r2SCAN, quasi-harmonic to first order run on Mg6GaO8 (Fm-3m) finished: mean linear thermal expansion at 300 K by r2SCAN = 11.6 10⁻⁶/K, mean linear thermal expansion from 300 to 1000 K by r2SCAN = 14.0 10⁻⁶/K, mean Grüneisen parameter at 300 K by r2SCAN = 1.53, thermal pressure coefficient at 300 K by r2SCAN = 4.93 MPa/K